Computed values

DFT (r2SCAN) predicts that palladosilicide (palladium silicide) has a conventional cell volume of 126.9 Å³ and a number of formula units Z of 3. DFT (PBEsol) gives Cs2Rb2HgSb2 [R-3m] a conventional cell volume (hexagonal axes) of 1064 Å³ and a number of atoms in the cell of 21. OFR2 gives Al2GaP3 [R3] a conventional cell volume (hexagonal axes, Z = 6) of 729.0 Å³. DFT (r2SCAN) predicts that Y3Cu2 [Cmmm] has a conventional cell volume of 242.0 Å³, a number of atoms in the cell of 10 and a volume per atom of 24.20 Å³. MACE-MPA-0 (machine-learned potential) gives Pd3Pt3GeSi2 [P-6] a conventional cell volume of 135.4 Å³ and a number of formula units Z of 1. hybrid DFT (HSE06) gives ordered Ba0.5Sr0.5MnSnSb [Amm2] a conventional cell volume of 481.0 Å³ and a number of atoms in the cell of 16. DFT (PBE) gives PbCu2O2 [I41/amd] a conventional cell volume of 311.8 Å³ and a number of atoms in the cell of 20. r2SCAN+SOC predicts that V4W [I4/m] has a conventional cell volume (Z = 2) of 137.7 Å³. r2SCAN+rVV10 predicts that Ba2Rh2Sb [C2/c] has a conventional cell volume of 518.8 Å³, a number of atoms in the cell of 20 and a volume per atom of 25.94 Å³. vdW-DF2 predicts that Mg4ZnSeTe4 [I-4m2] has a conventional cell volume of 667.6 Å³ and a number of formula units Z of 2. DFT (PBE) predicts that AgIn2S4 [I4/mmm] has a conventional cell volume (Z = 2) of 329.7 Å³. DFT (r2SCAN) gives ReMn2B [Cmcm] a conventional cell volume of 175.4 Å³, a number of formula units Z of 4 and a volume per atom of 10.96 Å³. r2SCAN+D4 predicts that GeTa52Se27 [I4] has a conventional cell volume (160 atoms) of 3976 Å³. DFT (PBEsol) predicts that CuInSnO4 [Pmc2_1] has a conventional cell volume (14 atoms) of 166.5 Å³. EAM (force field) gives Fe3Ni2 [C2/m] a conventional cell volume of 111.1 Å³ and a number of formula units Z of 2. EAM (force field) gives FePd2Ni6 [C2/m] a conventional cell volume (Z = 2) of 215.6 Å³.